{"compound": "LaZn4 on AlN(10-10)", "method": "r²SCAN", "interface energy [J/m²]": 1.79}
{"compound": "As2Sc3", "space_group": "Pnma", "method": "r²SCAN", "permittivity at 633 nm (ε1)": 5.7, "permittivity at 633 nm (ε2)": 6.2}
{"compound": "Mg6AuSn2", "space_group": "Immm", "method": "r²SCAN", "unscreened plasma energy of free electrons [eV]": 4.51, "least unscreened plasma energy over polarisations [eV]": 4.25, "lowest plasmon [eV]": 11.25, "sunlight absorbed by an opaque piece [%]": 45, "daylight through a 10 nm film [%]": 33, "width of hyperbolic range [eV]": 0.00}
{"compound": "NaNbO2", "space_group": "P6_3/mmc", "system": "absolute temperature 300 K", "method": "r²SCAN", "median free path (heat carriers) [nm]": 40, "median speed (heat carriers) [km/s]": 4.1, "median lifetime (heat carriers) [ps]": 10}
{"compound": "PbS3Sn", "space_group": "Pnma", "method": "r2SCAN+rVV10", "field gradient Vzz (Pb) [×10²¹ V/m²]": 17.5, "field gradient's asymmetry (Pb)": 0.96, "field gradient Vzz (Sn) [×10²¹ V/m²]": -5.07, "field gradient's asymmetry (Sn)": 0.57}
{"compound": "AuCu4Li5", "space_group": "Cmmm", "method": "PBEsol+SOC", "calculated band gap [eV]": 0.00}
{"compound": "As4N3O6Rb", "space_group": "P6/mmm", "method": "rev-vdW-DF2", "energy of formation [eV/atom]": -1.02}
{"compound": "Ba2Bi7Pd12", "space_group": "P-3", "method": "r²SCAN", "resistivity times mean free path along worst axis [×10⁻¹⁶ Ω m²]": 30.5}
{"compound": "SrPd4P6", "space_group": "C2/c", "method": "r²SCAN", "field gradient Vzz (Sr) [×10²¹ V/m²]": -3.51, "field gradient's asymmetry (Sr)": 0.65, "quadrupole coupling size (Sr) [MHz]": 25.9, "highest NQR line (Sr) [MHz]": 4.17}
{"compound": "Ca2NO3P", "space_group": "Pnma", "system": "V_P^{0} center, P-rich growth conditions", "method": "r²SCAN", "defect formation energy [eV]": 8.33}
{"compound": "CrIrNiV", "space_group": "Pmmm", "method": "r2SCAN + spin-orbit coupling", "orbital moments (spins along b, Ni) [μB]": 0.011}
{"compound": "Ca3Ga2P4", "space_group": "C2/c", "method": "r2SCAN's bands fitted to HSE06's (with spin-orbit coupling)", "band gap of the bands used, in HSE06 with spin-orbit coupling [eV]": 1.66}
{"compound": "Fe2Pd3Pt", "space_group": "Cmmm", "method": "r²SCAN", "elastic constant (C11) [GPa]": 244, "elastic constant (C12) [GPa]": 167, "elastic constant (C13) [GPa]": 162, "elastic constant (C22) [GPa]": 255, "elastic constant (C23) [GPa]": 160, "elastic constant (C33) [GPa]": 265}
{"compound": "F5GaSn", "space_group": "C2/c", "method": "r²SCAN", "energy above hull [meV/atom]": 20, "cohesive energy [eV/atom]": 4.17, "density [g/cm³]": 4.81, "formation energy with spin-orbit coupling [eV/atom]": -2.664}
{"compound": "a-Hf0.62Ti0.27Zr0.11O2", "method": "r2SCAN with HSE06's shift", "remark": "a learned potential made the glass", "calculated Tauc gap [eV]": 4.342, "refractive index at 633 nm": 2.175}
{"compound": "C16H11BrO", "space_group": "P1", "method": "r2SCAN+D3(BJ)", "volume [Å³/atom]": 10.2}
{"compound": "Ba2V2O7", "space_group": "P-1", "method": "r2SCAN shifted to the HSE06 gap", "refractive index at long wavelengths": 1.96, "electronic permittivity": 3.82, "refractive index at 589 nm": 2.00, "birefringence at long wavelengths": 0.061, "birefringence at 589 nm": 0.068, "Abbe number": 28}
{"compound": "Pnma PtSi(101) on P-4m2 CdZnTe2(100) [zincblende (110)]", "method": "r2SCAN+rVV10", "shortest distance across [Å]": 2.71, "interface dipole [eV]": 0.381}
{"compound": "Ni2W", "space_group": "Cmcm", "method": "r²SCAN", "volume [Å³/atom]": 12.2}
{"compound": "AgCl4Fr", "space_group": "C2/c", "method": "r2SCAN+rVV10", "energy above hull [meV/atom]": 56, "density [g/cm³]": 4.31, "formation energy with spin-orbit coupling [eV/atom]": -1.132}
{"compound": "KTaO3/SrSn0.75Ti0.25O3 heterojunction grown on KTaO3(001)", "method": "a dielectric-dependent hybrid + spin-orbit coupling", "hole barrier from the first layer into the second [eV]": 0.161, "calculated first layer's gap [eV]": 3.77, "calculated second layer's gap [eV]": 5.24}
{"compound": "amorphous Fe40Hf11Ni49 alloy", "method": "r²SCAN", "remark": "a learned potential made the glass", "density [g/cm³]": 9.50}
{"compound": "CsTl2LaBr6", "space_group": "R3", "method": "r2SCAN+rVV10 shifted to the HSE06 gap", "refractive index at long wavelengths": 1.83, "electronic permittivity": 3.36, "refractive index at 589 nm": 1.88, "birefringence at long wavelengths": 0.022, "birefringence at 589 nm": 0.025, "Abbe number": 25}
{"compound": "NbS", "space_group": "P-6m2", "system": "biaxially strained by +2.25% in the (0001) plane", "method": "PBEsol+DMFT", "largest lasting moment of a d shell in the paramagnet [μB]": 0.133, "largest instantaneous moment of a d shell [μB]": 1.724, "mass enhancement of the quasiparticles": 1.124}